P on Si's site in alpha-quartz SiO2 (P3221) was studied in PBE0, where its (+/−) charge transition level above the VBM equals 6.42 eV.
Within r2SCAN with HSE06 band edges, the point defect Mg_Al in BaAl4O7 (Pmn2_1, No. 31) (4b site (0.25, 0.18, 0.47)) is found to have a (+/0) charge transition level above the VBM of 0.95 eV, a donor ionization energy (+/0) of 5.11 eV, an acceptor ionization energy (0/−) of 1.29 eV and a (0/−) charge transition level below the CBM of 4.77 eV.
A Cl_S-P_S pair in molybdenite (MoS2) (P6_3/mmc, No. 194) was studied in HSE06, where its acceptor ionization energy (0/−) equals 1.38 eV and its (0/−) charge transition level below the CBM equals 0.06 eV.
Within PBE0, a S_N-S_N pair in c-BN is found to have a (2+/0) charge transition level above the VBM of 5.53 eV.
The point defect V_Sb in Li3Zn2SbO6 (C2/m, No. 12) was studied in DD-RSH-CAM, where its (4−/5−) charge transition level above the VBM equals 3.73 eV and its (4−/5−) charge transition level below the CBM equals 2.63 eV.
Within HSE06, Sm on Cu's site in Cu4Zr7S16 (R3m) (site 3a at 0 0 0.29) (remark: further charges may be stable; 4f levels left out) is found to have a (2+/+) charge transition level above the VBM of 1.06 eV, a (2+/+) charge transition level below the CBM of 0.03 eV, a (+/0) charge transition level above the VBM of 1.09 eV and a donor ionization energy (+/0) of 0.00 eV.
N on O's site in gamma-Ca2SiO4 (Pnma) (site 4c at 0.41 0.25 0.25) was studied in HSE06, where its (+/0) charge transition level above the VBM equals 1.08 eV, its donor ionization energy (+/0) equals 4.86 eV, its acceptor ionization energy (0/−) equals 2.85 eV and its (0/−) charge transition level below the CBM equals 3.10 eV.
The point defect As_Se in Sr2Ge2Se5 (P2_1/c, No. 14) (site multiplicity 4, Wyckoff letter e, coordinates 0.1 0.09 0.94) was studied in HSE06, where its (+/−) charge transition level above the VBM equals 1.09 eV and its (+/−) charge transition level below the CBM equals 1.05 eV.
Within DD-RSH-CAM, the point defect C_Si in Ti2Pt2SnSi (Pm, No. 6) (1a site at (0.25, 0, 0.24)) (remark: further charges may be stable) is found to have an acceptor ionization energy (0/−) of 0.63 eV, a (0/−) charge transition level below the CBM of 0.59 eV, a (−/2−) charge transition level above the VBM of 0.66 eV, a (−/2−) charge transition level below the CBM of 0.56 eV, a (2−/3−) charge transition level above the VBM of 0.95 eV and a (2−/3−) charge transition level below the CBM of 0.27 eV.
Within r2SCAN with HSE06 band edges, the point defect Al_Zn in Zn2BeO3 (Imm2, No. 44) (remark: further charges may be stable) is found to have a (+/0) charge transition level above the VBM of 3.52 eV and a donor ionization energy (+/0) of 0.06 eV.
Within r2SCAN with HSE06 band edges, Nb on Hf's site in HfTiO4 (P-1) is found to have an acceptor ionization energy (0/−) of 4.12 eV.
The point defect V_Er in Er3CuSnS7 (P6_3, No. 173) was studied in r2SCAN with HSE06 band edges (remark: further charges may be stable; 4f levels left out), where its (2−/3−) charge transition level above the VBM equals 1.33 eV and its (2−/3−) charge transition level below the CBM equals 1.15 eV.
Within r2SCAN+rVV10 with HSE06 band edges, the point defect F_Te in Cd4Te3S (Pmm2, No. 25) (1c site (0.5, 0, 0.27)) is found to have a (+/−) charge transition level above the VBM of 1.10 eV and a (+/−) charge transition level below the CBM of 0.25 eV.
Within r2SCAN+rVV10 with HSE06 band edges, the point defect N_O in C6H5K2NaO7 (P-1, No. 2) (2i site at (0.41, 0.09, 0.2)) is found to have a (+/0) charge transition level above the VBM of 2.35 eV, a donor ionization energy (+/0) of 3.89 eV, an acceptor ionization energy (0/−) of 3.62 eV and a (0/−) charge transition level below the CBM of 2.62 eV.
As on Ga's site next to S on As's site in zinc-blende GaAs (F-43m) was studied in HSE06 (remark: at or just beyond a band edge in HSE06), where its (+/−) charge transition level above the VBM equals 1.41 eV and its (+/−) charge transition level below the CBM equals -0.06 eV.
A Be_Al-Zr_Al pair in wurtzite AlN (P6_3mc, No. 186) was studied in r²SCAN (remark: at or just beyond a band edge in HSE06), where its (−/2−) charge transition level above the VBM equals 5.26 eV.
Within r2SCAN with HSE06 band edges, a vanadium atom occupying a Ti lattice site in pre-perovskite PbTiO3 is found to have a (+/0) charge transition level above the VBM of 2.12 eV, a donor ionization energy (+/0) of 1.40 eV, an acceptor ionization energy (0/−) of 2.90 eV and a (0/−) charge transition level below the CBM of 0.62 eV.
Within PBE0, F on O's site next to a vacancy of Ge in rutile GeO2 (P42/mnm) (remark: F_O–v_Ge(+1) can rearrange into a lower defect; the host may rearrange around F_O–v_Ge(+1); the host may rearrange around F_O–v_Ge(0); F_O–v_Ge can rearrange into a lower defect) is found to have a (+/0) charge transition level above the VBM of 1.60 eV.
Within HSE06, a vanadium atom occupying a Ga lattice site in InGa7N8 (Cm, No. 8) (4b site (0.25, 0.25, 0.5)) (remark: further charges may be stable) is found to have a (2+/+) charge transition level above the VBM of 0.89 eV, a (2+/+) charge transition level below the CBM of 1.80 eV, a (+/0) charge transition level above the VBM of 1.79 eV and a donor ionization energy (+/0) of 0.90 eV.
A Zr_La-V_La pair in hexagonal La2O3 was studied in r²SCAN, where its (2−/3−) charge transition level above the VBM equals 4.28 eV.
Within r²SCAN, La on Hf's site next to Mg on Hf's site in HfZrO4 (Pc) (an ordered alloy) is found to have an acceptor ionization energy (0/−) of 0.25 eV and a (−/3−) charge transition level above the VBM of 0.89 eV.
The point defect O_Sb in chalcopyrite-ordered Ga2SbAs was studied in r2SCAN+rVV10 with HSE06 band edges (remark: further charges may be stable), where its acceptor ionization energy (0/−) equals 0.07 eV and its (0/−) charge transition level below the CBM equals 1.00 eV.
Within HSE06, Nd replacing Ag in delafossite silver gallium oxide (R-3m) (remark: further charges may be stable; 4f levels left out) is found to have a (2+/+) charge transition level above the VBM of 1.84 eV, a (2+/+) charge transition level below the CBM of 0.18 eV, a (+/0) charge transition level above the VBM of 1.98 eV and a donor ionization energy (+/0) of 0.04 eV.
Within r2SCAN with HSE06 band edges, Rb vacancy in RbAlSiO4 (Pna21) (remark: further charges may be stable) is found to have an acceptor ionization energy (0/−) of 1.52 eV and a (0/−) charge transition level below the CBM of 4.73 eV.
The point defect Cr_Y in YAuS2 (R-3m, No. 166) was studied in HSE06, where its acceptor ionization energy (0/−) equals 1.98 eV and its (0/−) charge transition level below the CBM equals 0.77 eV.
A vanadium atom occupying a Sn lattice site in orthorhombic CaSnO3 was studied in r2SCAN with HSE06 band edges, where its (+/0) charge transition level above the VBM equals 2.77 eV, its donor ionization energy (+/0) equals 1.42 eV, its acceptor ionization energy (0/−) equals 3.64 eV and its (0/−) charge transition level below the CBM equals 0.55 eV.
Within r²SCAN, the point defect Y_La in a-LaAlO3 (mean value for the sites sampled) (remark: the same calculation in HSE06 failed its lab check; a learned potential made the glass) is found to have a (+/0) charge transition level above the VBM of 0.20 eV and an acceptor ionization energy (0/−) of 4.02 eV.
Interstitial Cu in CuInTe2 (I-42d) was studied in r2SCAN+rVV10 with HSE06 band edges, where its (+/0) charge transition level above the VBM equals 1.01 eV and its donor ionization energy (+/0) equals 0.01 eV.
Within r2SCAN with HSE06 band edges, interstitial N in Ca4(CN2)N2 (Pnma) is found to have a (2+/+) charge transition level above the VBM of 0.26 eV, a (2+/+) charge transition level below the CBM of 2.52 eV, a (+/0) charge transition level above the VBM of 1.01 eV, a donor ionization energy (+/0) of 1.77 eV, an acceptor ionization energy (0/−) of 1.77 eV and a (0/−) charge transition level below the CBM of 1.01 eV.
The point defect F_O in CaTiTeO6 (P312, No. 149) was studied in HSE06, where its (+/−) charge transition level above the VBM equals 3.34 eV and its (+/−) charge transition level below the CBM equals 0.95 eV.
A Cl_O-V_O pair in wurtzite ZnO was studied in HSE06, where its (3+/+) charge transition level above the VBM equals 1.19 eV and its (3+/+) charge transition level below the CBM equals 1.34 eV.
Within HSE06, the point defect V_Be in α-BeI2 (Ibam, No. 72) is found to have a (+/0) charge transition level above the VBM of 0.31 eV, a donor ionization energy (+/0) of 4.47 eV, an acceptor ionization energy (0/−) of 1.31 eV, a (0/−) charge transition level below the CBM of 3.47 eV, a (−/2−) charge transition level above the VBM of 2.30 eV and a (−/2−) charge transition level below the CBM of 2.48 eV.